r2SCAN meta-GGA run on Sc4Pd2PtAg in R-3m finished: spectral position of the reflectivity minimum = 440 nm, reflectivity at the dip wavelength = 24 %
r2SCAN meta-GGA run on Cu2AsS3 in Cmc2_1 finished: spectral position of the reflectivity minimum = 630 nm, reflectivity at the dip wavelength = 17 %
r2SCAN meta-GGA run on Ca3Cd2In in Cmmm finished: spectral position of the reflectivity minimum = 660 nm, reflectivity at the dip wavelength = 49 %
r2SCAN meta-GGA run on Mg3RhAu in Cmcm finished: spectral position of the reflectivity minimum = 570 nm, reflectivity at the dip wavelength = 52 %